{"formula": "SrTiN2", "sg": "P4/nmm, tetragonal", "xc": "r²SCAN", "cell volume V (8 atoms) [Å³]": 116.0}
{"formula": "InGa2AlPN3", "sg": "Cm, monoclinic", "xc": "MACE-MPA-0 (machine-learned potential)", "unit-cell volume [Å³]": 230.5, "number of atoms in the cell": 16}
{"formula": "CoPtPd2Si4", "sg": "Pm, monoclinic", "xc": "PET-OMat-S (machine-learned potential)", "conventional cell volume [Å³]": 114.2, "number of atoms in the cell": 8}
{"formula": "KAuS2", "sg": "P4/mbm, tetragonal", "xc": "r2SCAN+rVV10", "volume of the conventional unit cell [Å³]": 191.9, "number of formula units Z": 2}
{"formula": "rock-salt MgS", "sg": "Fm-3m", "xc": "r²SCAN", "conventional cell volume [Å³]": 140.2, "number of formula units Z": 4}
{"formula": "MgAl2SiP4", "sg": "Cmc2_1, orthorhombic", "xc": "r²SCAN", "unit-cell volume [Å³]": 664.0, "number of atoms in the cell": 32}
{"formula": "WMo2Se2Te4", "sg": "P3m1, trigonal", "xc": "rVV10", "volume of the unit cell [Å³]": 228.5, "number of atoms in the cell": 9}
{"formula": "AgAlTe2", "sg": "I-42d", "xc": "r²SCAN", "unit cell volume (Z = 4) [Å³]": 491.2}
{"formula": "TiSi3O8", "sg": "Cmmm", "xc": "PET-MAD-S 1.6 (machine-learned potential)", "volume of the unit cell (24 atoms) [Å³]": 202.0}
{"formula": "RbLiMgSe2", "sg": "I-4m2, tetragonal", "xc": "HSE06", "conventional cell volume [Å³]": 264.1, "number of atoms in the cell": 10, "volume per atom [Å³]": 26.41}
{"formula": "CsMgN3O6", "sg": "R3, rhombohedral", "xc": "r2SCAN+D4", "unit cell volume (hexagonal axes) [Å³]": 441.5, "number of formula units Z": 3}
{"formula": "ZnAs2F8", "sg": "C2/c, monoclinic", "xc": "r2SCAN+rVV10", "unit cell volume [Å³]": 617.3, "number of formula units Z": 4}
{"formula": "cadmium phosphorus triselenide", "sg": "R-3, rhombohedral", "xc": "vdW-DF-cx", "unit-cell volume (hexagonal axes) [Å³]": 725.1, "number of formula units Z": 3}
{"formula": "gallium(III) hydride", "sg": "Fd-3m, cubic", "xc": "PBE+D3", "unit cell volume [Å³]": 797.7, "number of atoms in the cell": 64}
{"formula": "Fr2TlFeO4", "sg": "I-4, tetragonal", "xc": "r2SCAN+U", "cell volume [Å³]": 338.9, "number of atoms in the cell": 16, "volume per atom [Å³]": 21.18}
{"formula": "ZrNb2C3", "sg": "P-3m1, trigonal", "xc": "r²SCAN", "unit cell volume (6 atoms) [Å³]": 70.80}
{"formula": "Ca6As2Cl3Br3", "sg": "P-4m2", "xc": "PBEsol", "volume of the unit cell [Å³]": 384.7, "number of formula units Z": 1}
{"formula": "RbH2I", "sg": "Pmmn", "xc": "r²SCAN", "volume of the unit cell (Z = 2) [Å³]": 258.7}
{"formula": "ordered Cs0.5Na0.5MgAs0.75P0.25", "sg": "I4mm, tetragonal", "xc": "r²SCAN", "conventional cell volume (24 atoms) [Å³]": 688.5}
{"formula": "Mg6AgGa2", "sg": "C2/m, monoclinic", "xc": "r²SCAN", "conventional cell volume [Å³]": 352.3, "number of atoms in the cell": 18, "volume per atom [Å³]": 19.57}
{"formula": "thortveitite-type indium pyrosilicate", "xc": "PET-OMat-S (machine-learned potential)", "volume of the unit cell (22 atoms) [Å³]": 273.2, "volume per atom [Å³]": 12.42}
{"formula": "HfFe6P4", "sg": "P-6m2, hexagonal", "xc": "r²SCAN", "unit cell volume (Z = 1) [Å³]": 129.8, "volume per atom [Å³]": 11.80}
{"formula": "TaRh2Ir", "sg": "P4/mmm, tetragonal", "xc": "r²SCAN", "cell volume [Å³]": 58.20, "number of formula units Z": 1, "volume per atom [Å³]": 14.55}
{"formula": "LaNi2B2C", "sg": "I4/mmm", "xc": "PBE", "unit cell volume [Å³]": 142.0, "number of atoms in the cell": 12}
{"formula": "Sr3Ge2Sb4", "sg": "P2_1/c, monoclinic", "xc": "r²SCAN", "cell volume V (Z = 4) [Å³]": 1194}
{"formula": "rutile titanium(IV) oxide", "xc": "MACE-MPA-0 (a learned potential that was trained on PBE), at its own relaxed structure and not DFT's", "unit cell volume (Z = 2) [Å³]": 64.08}
{"formula": "In6S2Te7", "sg": "C2/m, monoclinic", "xc": "LDA", "remark": "doubtful: it relaxed to a cell whose proportions differ from the given one's by over 8%", "cell volume [Å³]": 826.5, "number of formula units Z": 2}
{"formula": "SrIn4", "sg": "C2/m, monoclinic", "xc": "PBE", "cell volume V [Å³]": 587.0, "number of formula units Z": 4}
{"formula": "MnPd5Al", "sg": "P4/mmm", "xc": "r²SCAN", "conventional cell volume [Å³]": 108.0, "number of atoms in the cell": 7}
{"formula": "Zr3CBi", "sg": "Cmcm, orthorhombic", "xc": "r²SCAN", "unit cell volume [Å³]": 390.2, "number of formula units Z": 4}
{"formula": "cesium hexafluorobromate(V)", "sg": "R-3, rhombohedral", "xc": "PBEsol", "conventional cell volume (hexagonal axes) [Å³]": 434.2, "number of atoms in the cell": 24, "volume per atom [Å³]": 18.09}
{"formula": "Y2SbO2", "sg": "Fmmm, orthorhombic", "xc": "PBEsol", "remark": "doubtful: it relaxed to a cell whose proportions differ from the given one's by over 8%", "volume of the conventional unit cell [Å³]": 381.0, "number of atoms in the cell": 20}